DFT results

## Al4 Ba1 Cu9 [No. 140]
a learned potential, on a structure that the potential relaxed and DFT didn't results
volume after relaxation with a machine-learning interatomic potential instead of DFT: 15.03 Å^3/atom
MLIP formation energy (MLIP-relaxed structure, no DFT relaxation): -0.175 eV per atom
MLIP energy above competing phases (MLIP-relaxed structure, no DFT relaxation): 36 meV/atom

## B2 C3 La2 [No. 12]
DFT (r2SCAN) results
E_hull: 59 meV/atom
cohesive energy (E_coh): 6.57 eV per atom
ρ_calc: 4.88 g/cm^3

## LaMgAg4Al2 [R-3m]
DFT (r2SCAN) results
principal component of the electric field gradient at the lanthanum site: -1.40 ×10²¹ V/m²
electric field gradient asymmetry η at the lanthanum nucleus: 0.00
magnitude of the La quadrupole coupling constant: 6.98 MHz
La NQR frequency ν_NQR (highest line): 1.50 MHz
principal component of the electric field gradient at the magnesium site: 0.26 ×10²¹ V/m²
electric field gradient asymmetry η at the magnesium nucleus: 0.00

## CuMn2O4 [I41/amd]
DFT (r2SCAN) results
magnetization M: 0.00 Bohr magnetons per atom

## Cr1 Ir5 V2 [No. 55]
DFT (r2SCAN) results
V 3d orbital occupancy per atom: 3.8
band center ε_3d − EF of occupied V states: -2.66 eV
Cr 3d orbital occupancy per atom: 5.0
band center ε_3d − EF of occupied Cr states: -2.26 eV
Ir 5d orbital occupancy per atom: 7.9
band center ε_5d − EF of occupied Ir states: -3.76 eV

## Hf1 Ir1 Rh2 [No. 123]
DFT (r2SCAN) results
unscreened free-carrier plasma energy ħω_p: 6.19 eV
minimum Drude plasma frequency over polarization directions: 5.98 eV
lowest plasmon energy: 19.35 eV
localized surface plasmon resonance quality factor −ε1/ε2 at 633 nm: 0.30
αs (opaque sample): 37 %
VLT (10 nm film): 29 %

## Ba1 F6 Na1 V1 [No. 149], under biaxial strain of +1% in the (0001) plane
hybrid DFT (HSE06) results
magnetization M: 0.22 Bohr magnetons per atom

## Bi1 Cd1 Sb1 Zn2 [No. 156], 1/1 superlattice
hybrid DFT (HSE06) results
calculated bandgap: 0.00 eV

## wurtzite BeSe [No. 186]
DFT (r2SCAN) results
maximum longitudinal piezoelectric coefficient e33*: 0.36 C/m²
largest longitudinal piezoelectric charge coefficient: 2.2 pC/N
maximum shear piezoelectric coefficient d: 2.9 pC/N
magnitude of the hydrostatic piezoelectric coefficient dh: 0.4 pC/N
maximum g33 over all directions: 32.1 mV m/N
maximum piezoelectric coupling k² for the thickness mode: 1.0 %

## Cl1 Hf1 I2 [No. 40]
rev-vdW-DF2 results
remark: doubtful
electronic density of states near the Fermi level (within about 0.4 eV): 0.501 states/eV per atom

## Ag2 Ca1 F8 Rh1 [No. 10]
hybrid DFT (HSE06) results
calculated minimum direct energy gap: 0.25 eV

## F6 Ga1 Tl1 [No. 148]
revTPSS results
electron effective mass: 0.54 mₑ